r²SCAN+rVV10 run on CsMnS3 in P-1 finished: constant-volume heat capacity (Cv, 50 K) = 44.5 J/(mol K), constant-volume heat capacity (Cv, 100 K) = 75.5 J/(mol K), constant-volume heat capacity (Cv, 200 K) = 104.5 J/(mol K), constant-volume heat capacity (Cv, 298 K) = 114.5 J/(mol K), constant-volume heat capacity (Cv, 600 K) = 122.0 J/(mol K), constant-volume heat capacity (Cv, 1000 K) = 123.5 J/(mol K)
r2SCAN run on K2MoO4 in C2/m, monoclinic finished: constant-volume heat capacity (Cv, 50 K) = 46.9 J/(mol K), constant-volume heat capacity (Cv, 100 K) = 87.5 J/(mol K), constant-volume heat capacity (Cv, 200 K) = 122.5 J/(mol K), constant-volume heat capacity (Cv, 298 K) = 140.0 J/(mol K), constant-volume heat capacity (Cv, 600 K) = 161.7 J/(mol K), constant-volume heat capacity (Cv, 1000 K) = 169.4 J/(mol K)
r2SCAN run on Sr2GdO4 in Pbam finished: constant-volume heat capacity (Cv, 50 K) = 30.1 J/(mol K), constant-volume heat capacity (Cv, 100 K) = 78.4 J/(mol K), constant-volume heat capacity (Cv, 200 K) = 133.0 J/(mol K), constant-volume heat capacity (Cv, 298 K) = 153.3 J/(mol K), constant-volume heat capacity (Cv, 600 K) = 168.7 J/(mol K), constant-volume heat capacity (Cv, 1000 K) = 172.2 J/(mol K)
r2SCAN run on O6Pd2Zr in P-31m, trigonal finished: constant-volume heat capacity (Cv, 50 K) = 16.2 J/(mol K), constant-volume heat capacity (Cv, 100 K) = 55.8 J/(mol K), constant-volume heat capacity (Cv, 200 K) = 124.2 J/(mol K), constant-volume heat capacity (Cv, 298 K) = 164.7 J/(mol K), constant-volume heat capacity (Cv, 600 K) = 206.1 J/(mol K), constant-volume heat capacity (Cv, 1000 K) = 217.8 J/(mol K)
r2SCAN run on ZnMnCr4S8 in F-43m finished: constant-volume heat capacity (Cv, 50 K) = 45 J/(mol K), constant-volume heat capacity (Cv, 100 K) = 146 J/(mol K), constant-volume heat capacity (Cv, 200 K) = 266 J/(mol K), constant-volume heat capacity (Cv, 298 K) = 307 J/(mol K), constant-volume heat capacity (Cv, 600 K) = 337 J/(mol K), constant-volume heat capacity (Cv, 1000 K) = 344 J/(mol K)
r2SCAN run on Co2GeS4 in Fd-3m, cubic finished: constant-volume heat capacity (Cv, 50 K) = 25.9 J/(mol K), constant-volume heat capacity (Cv, 100 K) = 81.9 J/(mol K), constant-volume heat capacity (Cv, 200 K) = 139.3 J/(mol K), constant-volume heat capacity (Cv, 298 K) = 156.8 J/(mol K), constant-volume heat capacity (Cv, 600 K) = 170.1 J/(mol K), constant-volume heat capacity (Cv, 1000 K) = 172.9 J/(mol K)
r2SCAN run on VMn in Pm-3m finished: constant-volume heat capacity (Cv, 50 K) = 5.2 J/(mol K), constant-volume heat capacity (Cv, 100 K) = 23.4 J/(mol K), constant-volume heat capacity (Cv, 200 K) = 40.4 J/(mol K), constant-volume heat capacity (Cv, 298 K) = 45.2 J/(mol K), constant-volume heat capacity (Cv, 600 K) = 48.6 J/(mol K), constant-volume heat capacity (Cv, 1000 K) = 49.4 J/(mol K)
r2SCAN run on GeSc3Se2 in Immm, orthorhombic finished: constant-volume heat capacity (Cv, 50 K) = 33.6 J/(mol K), constant-volume heat capacity (Cv, 100 K) = 90.6 J/(mol K), constant-volume heat capacity (Cv, 200 K) = 130.2 J/(mol K), constant-volume heat capacity (Cv, 298 K) = 140.4 J/(mol K), constant-volume heat capacity (Cv, 600 K) = 147.0 J/(mol K), constant-volume heat capacity (Cv, 1000 K) = 148.8 J/(mol K)
r²SCAN+rVV10 run on ORb6Te2 in P-3m1, trigonal finished: constant-volume heat capacity (Cv, 50 K) = 144.0 J/(mol K), constant-volume heat capacity (Cv, 100 K) = 190.8 J/(mol K), constant-volume heat capacity (Cv, 200 K) = 214.2 J/(mol K), constant-volume heat capacity (Cv, 298 K) = 219.6 J/(mol K), constant-volume heat capacity (Cv, 600 K) = 223.2 J/(mol K), constant-volume heat capacity (Cv, 1000 K) = 224.1 J/(mol K)
r2SCAN run on CaMnOS in Cmc2_1, orthorhombic finished: constant-volume heat capacity (Cv, 50 K) = 17.6 J/(mol K), constant-volume heat capacity (Cv, 100 K) = 45.6 J/(mol K), constant-volume heat capacity (Cv, 200 K) = 75.6 J/(mol K), constant-volume heat capacity (Cv, 298 K) = 86.8 J/(mol K), constant-volume heat capacity (Cv, 600 K) = 96.0 J/(mol K), constant-volume heat capacity (Cv, 1000 K) = 98.4 J/(mol K)
r2SCAN run on IrSSn in P2_1/c, monoclinic finished: constant-volume heat capacity (Cv, 50 K) = 18.3 J/(mol K), constant-volume heat capacity (Cv, 100 K) = 42.3 J/(mol K), constant-volume heat capacity (Cv, 200 K) = 63.0 J/(mol K), constant-volume heat capacity (Cv, 298 K) = 69.0 J/(mol K), constant-volume heat capacity (Cv, 600 K) = 73.2 J/(mol K), constant-volume heat capacity (Cv, 1000 K) = 74.4 J/(mol K)
r2SCAN run on CaMg4S5 in C2/m, monoclinic finished: constant-volume heat capacity (Cv, 50 K) = 32 J/(mol K), constant-volume heat capacity (Cv, 100 K) = 120 J/(mol K), constant-volume heat capacity (Cv, 200 K) = 201 J/(mol K), constant-volume heat capacity (Cv, 298 K) = 226 J/(mol K), constant-volume heat capacity (Cv, 600 K) = 243 J/(mol K), constant-volume heat capacity (Cv, 1000 K) = 247 J/(mol K)
r2SCAN run on Ba4GaTaO8 in Cmmm finished: constant-volume heat capacity (Cv, 50 K) = 70 J/(mol K), constant-volume heat capacity (Cv, 100 K) = 157 J/(mol K), constant-volume heat capacity (Cv, 200 K) = 252 J/(mol K), constant-volume heat capacity (Cv, 298 K) = 294 J/(mol K), constant-volume heat capacity (Cv, 600 K) = 333 J/(mol K), constant-volume heat capacity (Cv, 1000 K) = 343 J/(mol K)
r²SCAN+rVV10 run on Ca3S7Sn2 in P6_3, hexagonal finished: constant-volume heat capacity (Cv, 50 K) = 71 J/(mol K), constant-volume heat capacity (Cv, 100 K) = 163 J/(mol K), constant-volume heat capacity (Cv, 200 K) = 247 J/(mol K), constant-volume heat capacity (Cv, 298 K) = 274 J/(mol K), constant-volume heat capacity (Cv, 600 K) = 293 J/(mol K), constant-volume heat capacity (Cv, 1000 K) = 296 J/(mol K)
r²SCAN+U run on perovskite MnO3Sm finished: constant-volume heat capacity (Cv, 50 K) = 14.0 J/(mol K), constant-volume heat capacity (Cv, 100 K) = 39.5 J/(mol K), constant-volume heat capacity (Cv, 200 K) = 79.5 J/(mol K), constant-volume heat capacity (Cv, 298 K) = 99.0 J/(mol K), constant-volume heat capacity (Cv, 600 K) = 117.0 J/(mol K), constant-volume heat capacity (Cv, 1000 K) = 122.0 J/(mol K)
r2SCAN run on four-layer hexagonal BaO3Ru finished: constant-volume heat capacity (Cv, 50 K) = 22.0 J/(mol K), constant-volume heat capacity (Cv, 100 K) = 50.0 J/(mol K), constant-volume heat capacity (Cv, 200 K) = 85.5 J/(mol K), constant-volume heat capacity (Cv, 298 K) = 102.5 J/(mol K), constant-volume heat capacity (Cv, 600 K) = 118.0 J/(mol K), constant-volume heat capacity (Cv, 1000 K) = 122.5 J/(mol K)
r²SCAN+rVV10 run on Ge2S3Se in Cm, monoclinic finished: constant-volume heat capacity (Cv, 50 K) = 45.6 J/(mol K), constant-volume heat capacity (Cv, 100 K) = 79.8 J/(mol K), constant-volume heat capacity (Cv, 200 K) = 118.2 J/(mol K), constant-volume heat capacity (Cv, 298 K) = 133.2 J/(mol K), constant-volume heat capacity (Cv, 600 K) = 145.2 J/(mol K), constant-volume heat capacity (Cv, 1000 K) = 148.2 J/(mol K)
r2SCAN run on wurtzite GaAs in P63mc finished: constant-volume heat capacity (Cv, 50 K) = 13.2 J/(mol K), constant-volume heat capacity (Cv, 100 K) = 29.2 J/(mol K), constant-volume heat capacity (Cv, 200 K) = 42.6 J/(mol K), constant-volume heat capacity (Cv, 298 K) = 46.4 J/(mol K), constant-volume heat capacity (Cv, 600 K) = 49.0 J/(mol K), constant-volume heat capacity (Cv, 1000 K) = 49.6 J/(mol K); vs measured: GaAs (zincblende, F-43m): heat capacity = 50.6 J/(mol K) (300 K)
r2SCAN run on O7TaY3 in P-1, triclinic finished: constant-volume heat capacity (Cv, 50 K) = 33 J/(mol K), constant-volume heat capacity (Cv, 100 K) = 92 J/(mol K), constant-volume heat capacity (Cv, 200 K) = 175 J/(mol K), constant-volume heat capacity (Cv, 298 K) = 216 J/(mol K), constant-volume heat capacity (Cv, 600 K) = 256 J/(mol K), constant-volume heat capacity (Cv, 1000 K) = 267 J/(mol K)
r2SCAN run on Ag2SeS3 in Cc finished: constant-volume heat capacity (Cv, 50 K) = 60.6 J/(mol K), constant-volume heat capacity (Cv, 100 K) = 97.8 J/(mol K), constant-volume heat capacity (Cv, 200 K) = 129.6 J/(mol K), constant-volume heat capacity (Cv, 298 K) = 139.8 J/(mol K), constant-volume heat capacity (Cv, 600 K) = 147.0 J/(mol K), constant-volume heat capacity (Cv, 1000 K) = 148.8 J/(mol K)
r2SCAN run on Al6Fe in Cmcm, orthorhombic finished: constant-volume heat capacity (Cv, 50 K) = 18.2 J/(mol K), constant-volume heat capacity (Cv, 100 K) = 69.3 J/(mol K), constant-volume heat capacity (Cv, 200 K) = 130.2 J/(mol K), constant-volume heat capacity (Cv, 298 K) = 151.9 J/(mol K), constant-volume heat capacity (Cv, 600 K) = 168.7 J/(mol K), constant-volume heat capacity (Cv, 1000 K) = 172.2 J/(mol K)
r²SCAN+U run on CdO14P4V2 in P-1, triclinic finished: constant-volume heat capacity (Cv, 50 K) = 50 J/(mol K), constant-volume heat capacity (Cv, 100 K) = 134 J/(mol K), constant-volume heat capacity (Cv, 200 K) = 258 J/(mol K), constant-volume heat capacity (Cv, 298 K) = 336 J/(mol K), constant-volume heat capacity (Cv, 600 K) = 449 J/(mol K), constant-volume heat capacity (Cv, 1000 K) = 494 J/(mol K)
r²SCAN+U run on FFeO4P in C2/c, monoclinic finished: constant-volume heat capacity (Cv, 50 K) = 18.9 J/(mol K), constant-volume heat capacity (Cv, 100 K) = 53.2 J/(mol K), constant-volume heat capacity (Cv, 200 K) = 99.4 J/(mol K), constant-volume heat capacity (Cv, 298 K) = 124.6 J/(mol K), constant-volume heat capacity (Cv, 600 K) = 156.1 J/(mol K), constant-volume heat capacity (Cv, 1000 K) = 167.3 J/(mol K)
r2SCAN run on O6PdPt2Sr in Cmmm, orthorhombic finished: constant-volume heat capacity (Cv, 50 K) = 29 J/(mol K), constant-volume heat capacity (Cv, 100 K) = 74 J/(mol K), constant-volume heat capacity (Cv, 200 K) = 145 J/(mol K), constant-volume heat capacity (Cv, 298 K) = 187 J/(mol K), constant-volume heat capacity (Cv, 600 K) = 230 J/(mol K), constant-volume heat capacity (Cv, 1000 K) = 242 J/(mol K)